* Mn2IrRh2PtAl2 (I-4): SevenNet-l3i5 (machine-learned potential) volume 14.2 Å³/atom
* amorphous Ga2O3, Ag interstitial defect, mean over sites: HSE (remark: this method missed its lab check; a learned potential made the glass; often inside a band) vertical level above valence band (charge +1 to +2) -0.45 eV, vertical level below conduction band (charge +1 to +2) 4.21 eV
* SrBi2SnO6 (R3), -2.4% biaxial strain in the (10-10) plane: EV93 (remark: doubtful) hole mass (harmonic mean over directions) 2.232 m_e
* delafossite silver gallium oxide (R-3m, no. 166), substitutional Mg impurity at the Ga site, in equilibrium with the phases into which the crystal would decompose: r2SCAN with HSE06 band edges formation energy with Fermi level at valence band top (charge 0) 1.69 eV, formation energy with Fermi level at valence band top (charge -1) 1.78 eV
* MnRh3Zn3 (R-3m, no. 166): r²SCAN resistivity times mean free path along worst axis 18.5 ×10⁻¹⁶ Ω m², spin polarisation of current 23 %
* AgInSeS (I212121, no. 24): r2SCAN+rVV10 distance to the next valence band 0.06 eV
* La3Ir2Pd2Si4 (Immm, no. 71): r²SCAN states at the Fermi level 0.61 per eV per atom
* cubic indium(III) oxide: RPBE isotropic shear modulus 54.4 GPa, isotropic Young's modulus 143 GPa, isotropic Poisson's ratio 0.317, elastic constant C11 208 GPa, elastic constant C12 92.2 GPa, elastic constant C13 92.2 GPa; vs lab value: In2O3 (phase not stated): Young's modulus = 160.03 GPa (film, 298 K, crystallised by plasma bombardment at -800 V bias, on glass, 30 nm indentation depth, nanoindentation)
* Ba2CaZn (P4/mmm): r²SCAN colour CIELAB (L*) 80, colour CIELAB (a*) 7, colour CIELAB (b*) 4, colour CIELAB (C*) 8
* MgRu2O6 (P42/mnm, no. 136): r²SCAN percent change of axes for 1 percent of volume (a) 0.39, percent change of axes for 1 percent of volume (c) 0.22
* Mg2Hf3Pt3 (P63/mcm, no. 193): r²SCAN permittivity at 633 nm (ε1) -3.9, permittivity at 633 nm (ε2) 23
* Ti3O3N2 (Cm, no. 8): r²SCAN largest longitudinal e 1.25 C/m², largest longitudinal d 3.6 pC/N, largest shear d 4.4 pC/N, size of hydrostatic d 3.6 pC/N, largest longitudinal g 7.7 mV m/N, largest thickness coupling k2 0.9 %